{"formula": "Na3CrNp2S6", "sg": "C2/m", "xc": "r2SCAN", "⟨q_Bader⟩(Na) [e]": 0.86, "⟨q_Bader⟩(Cr) [e]": 1.40, "⟨q_Bader⟩(Np) [e]": 1.88, "⟨q_Bader⟩(S) [e]": -1.29}
{"formula": "Mg4TaPt5", "sg": "P4/mmm", "xc": "r2SCAN", "elastic constant C11 [GPa]": 268, "elastic constant C12 [GPa]": 71.0, "elastic constant C13 [GPa]": 124, "elastic constant C33 [GPa]": 193, "elastic constant C44 [GPa]": 94.7, "elastic constant C66 [GPa]": 60.9}
{"formula": "SrAgTeF", "sg": "P4/nmm", "case": "(100) surface, 6.4 Å film", "xc": "PBEsol", "E_surf [J m⁻²]": 0.58}
{"formula": "CrB-type AlHf", "xc": "r2SCAN", "magnetic moment per atom [μB/atom]": 0.00}
{"formula": "Sr2H2BrI", "sg": "P4mm", "xc": "r2SCAN", "a-axis lattice constant [angstrom]": 4.257, "c [angstrom]": 8.055}
{"formula": "TaNi3 on GaN(10-10)", "xc": "r2SCAN with HSE06 band edges", "remark": "this method failed its lab check", "φBn [eV]": 0.87, "φBp [eV]": 2.28}
{"formula": "CrTaP4", "sg": "Cm", "xc": "r2SCAN", "smallest phosphorus–phosphorus separation d_min [angstrom]": 2.21, "Cr–P nearest-neighbor distance [angstrom]": 2.39, "Ta–P nearest-neighbor distance [angstrom]": 2.54}
{"formula": "Pd7SnGe2", "sg": "I4/mmm", "case": "(100) surface, 8.0 Å film", "xc": "HSE06", "E_vac − EF [eV]": 4.52}